Computed values

MS1 run on ScInAl2N4 (I-4) finished: unit cell volume = 202.1 Å³, number of atoms in the cell = 16
r²SCAN run on Au6InO8Cl (Fm-3m) finished: unit cell volume (Z = 4) = 969.6 Å³
r²SCAN run on SiO2 (R-3c) finished: unit cell volume (hexagonal axes) = 1509 Å³, number of atoms in the cell = 144
r²SCAN run on Ba₃Si₄ (#63) finished: unit cell volume (Z = 4) = 892.1 Å³
PET-OMAD-S (machine-learned potential) run on K₂Au₈SnGe₃ (#42) finished: unit cell volume (56 atoms) = 1207 Å³
r2SCAN+rVV10 run on CsRbSn₂I₄Br₂ (#4) finished: unit cell volume = 843.0 Å³, number of formula units Z = 2
r²SCAN run on TiV₂SnH₂ (#40) finished: unit cell volume (24 atoms) = 271.4 Å³
LDA run on Pb3O4 (Pbam) finished: unit cell volume = 220.4 Å³, number of formula units Z = 2
r2SCAN0 run on zircon-type ThSiO₄ finished: unit cell volume = 319.2 Å³, number of formula units Z = 4
PBEsol run on Zn3CdO4 (Pm-3m) finished: unit cell volume = 85.99 Å³, number of atoms in the cell = 8
PBE run on InAlBi2 (R-3m) finished: unit cell volume (hexagonal axes) = 351.2 Å³, number of formula units Z = 3
AM05 run on Be₂Zn₃S₄Se (#119) finished: unit cell volume (Z = 2) = 356.5 Å³
LAK run on rock-salt AgF (Fm-3m) finished: unit cell volume (8 atoms) = 124.6 Å³
PET-OMat-S (machine-learned potential) run on Sn₂Si₄C₅Ge (#6) finished: unit cell volume = 166.0 Å³, number of formula units Z = 1
rev-vdW-DF2 run on MoReS4 (P-6m2) finished: unit cell volume (6 atoms) = 105.8 Å³, volume per atom = 17.62 Å³
PET-OMat-S (machine-learned potential) run on TiWCu (#129) finished: unit cell volume = 88.74 Å³, number of formula units Z = 2
r²SCAN run on V₃Zn₆Al₂Ga (#12) finished: unit cell volume (Z = 2) = 329.2 Å³, volume per atom = 13.72 Å³
PBEsol run on rock salt ScN (#225) finished: unit cell volume = 89.05 Å³, number of formula units Z = 4, volume per atom = 11.13 Å³
r²SCAN run on AuInGeSe₂S₂ (#5) finished: unit cell volume = 345.2 Å³, number of atoms in the cell = 14
r²SCAN run on Sc3PdZn2 (P-3m1) finished: unit cell volume (Z = 1) = 109.5 Å³, volume per atom = 18.25 Å³
r²SCAN run on KNi₃P₂ (#12) finished: unit cell volume = 391.7 Å³, number of atoms in the cell = 24
EAM (force field) run on fcc Pb finished: unit cell volume (4 atoms) = 121.2 Å³
SevenNet-0 (machine-learned potential) run on CoSnGe (#216) finished: unit cell volume (12 atoms) = 213.9 Å³
SevenNet-0 (machine-learned potential) run on Pt₂NiAl₄ (#166) finished: unit cell volume (hexagonal axes, Z = 3) = 316.3 Å³, volume per atom = 15.06 Å³
PET-MAD-S 1.6 (machine-learned potential) run on Pd₄Cu₃Ga (#139) finished: unit cell volume (Z = 2) = 215.0 Å³
HSE06 run on CsZn2InF6 (Fm-3m) finished: unit cell volume (Z = 4) = 592.8 Å³, volume per atom = 14.82 Å³
r²SCAN run on Ti₂NH (#156) finished: unit cell volume (Z = 1) = 38.48 Å³
r²SCAN run on Sc₂Se₃ (#11) finished: unit cell volume (10 atoms) = 247.6 Å³
BLYP run on NiRhCo₈ (#83) finished: unit cell volume = 118.5 Å³, number of formula units Z = 1, volume per atom = 11.85 Å³
optB88-vdW run on Na₂O (#225) finished: unit cell volume = 168.4 Å³, number of formula units Z = 4
r²SCAN run on ScTi₂N (#65) finished: unit cell volume (Z = 2) = 121.0 Å³
r²SCAN run on SrMgAg₂Ga₂ (#164) finished: unit cell volume (6 atoms) = 131.5 Å³